Computed values

According to r²SCAN+rVV10, harmonic, Ir$_{8}$As$_{8}$Te$_{3}$Se$_{5}$ [R3] has an upper-to-lower edge frequency ratio of the lowest phonon band gap (r2SCAN, 1 if no gap) of 1, a r2SCAN zero-point vibrational energy of 35.9 meV atom⁻¹ and a vib. entropy (298 K, r2SCAN) of 701 J/(mol K).
At the r²SCAN, harmonic level, pyrochlore Y$_{2}$Ge$_{2}$O$_{7}$ shows an upper-to-lower edge frequency ratio of the lowest phonon band gap (r2SCAN, 1 if no gap) of 1, a r2SCAN zero-point vibrational energy of 72.1 meV atom⁻¹ and a vib. entropy (298 K, r2SCAN) of 184 J/(mol K).
According to r²SCAN, harmonic, LiCu$_{2}$Mn$_{5}$Te$_{8}$ [P-4m2] has an upper-to-lower edge frequency ratio of the lowest phonon band gap (r2SCAN, 1 if no gap) of 1.2, a r2SCAN zero-point vibrational energy of 24.1 meV atom⁻¹ and a vib. entropy (298 K, r2SCAN) of 682 J/(mol K).
According to r²SCAN+rVV10, harmonic, CdAlSbTe [R3m] has an upper-to-lower edge frequency ratio of the lowest phonon band gap (r2SCAN, 1 if no gap) of 1.08, a r2SCAN zero-point vibrational energy of 27.7 meV atom⁻¹ and a vib. entropy (298 K, r2SCAN) of 159.2 J/(mol K).
At the r²SCAN+rVV10, harmonic level, BaAlGe [P-6m2] shows an upper-to-lower edge frequency ratio of the lowest phonon band gap (r2SCAN, 1 if no gap) of 1.57, a r2SCAN zero-point vibrational energy of 27.6 meV atom⁻¹ and a vib. entropy (298 K, r2SCAN) of 118.5 J/(mol K).
According to r²SCAN+rVV10, harmonic, CaP$_{2}$O$_{6}$N$_{2}$H$_{6}$ [P-3] has an upper-to-lower edge frequency ratio of the lowest phonon band gap (r2SCAN, 1 if no gap) of 1.17, a r2SCAN zero-point vibrational energy of 177.4 meV atom⁻¹ and a vib. entropy (298 K, r2SCAN) of 202 J/(mol K).
According to r²SCAN, harmonic, SrGa2 [P6/mmm] has an upper-to-lower edge frequency ratio of the lowest phonon band gap (r2SCAN, 1 if no gap) of 1, a r2SCAN zero-point vibrational energy of 23.2 meV atom⁻¹ and a vib. entropy (298 K, r2SCAN) of 120.3 J/(mol K).
According to r²SCAN, harmonic, Co$_{4}$ZnGa$_{11}$ [P2/m] has an upper-to-lower edge frequency ratio of the lowest phonon band gap (r2SCAN, 1 if no gap) of 1, a r2SCAN zero-point vibrational energy of 31.0 meV atom⁻¹ and a vib. entropy (298 K, r2SCAN) of 555 J/(mol K).
At the r²SCAN, harmonic level, PdSi$_{12}$As$_{6}$ [R-3] (element: Pd) shows an upper-to-lower edge frequency ratio of the lowest phonon band gap (r2SCAN, 1 if no gap) of 1.28, a r2SCAN zero-point vibrational energy of 49.1 meV atom⁻¹, a vib. entropy (298 K, r2SCAN) of 498 J/(mol K), an average vibrational frequency of Pd (r2SCAN) of 60 1/cm, a ⟨F⟩_Pd (r²SCAN) of 28 N/m and a one-dimensional root-mean-square displacement of palladium at 0 K from r2SCAN of 0.0557 Å.
At the r²SCAN, harmonic level, HfZr$_{3}$C$_{2}$ [R-3m] shows an upper-to-lower edge frequency ratio of the lowest phonon band gap (r2SCAN, 1 if no gap) of 1.97, a r2SCAN zero-point vibrational energy of 55.8 meV atom⁻¹, a vib. entropy (298 K, r2SCAN) of 140.4 J/(mol K) and a harmonic ρc_v(298 K) from r2SCAN of 1.965 MJ/(m³·K).
At the r²SCAN, harmonic level, RbNbO$_{3}$ [Cc] shows an upper-to-lower edge frequency ratio of the lowest phonon band gap (r2SCAN, 1 if no gap) of 1.19, a r2SCAN zero-point vibrational energy of 58.7 meV atom⁻¹ and a vib. entropy (298 K, r2SCAN) of 119.0 J/(mol K).
According to r²SCAN, harmonic, Cu$_{4}$SnP$_{10}$ [R3m] has an upper-to-lower edge frequency ratio of the lowest phonon band gap (r2SCAN, 1 if no gap) of 1.04, a r2SCAN zero-point vibrational energy of 49.7 meV atom⁻¹ and a vib. entropy (298 K, r2SCAN) of 384 J/(mol K).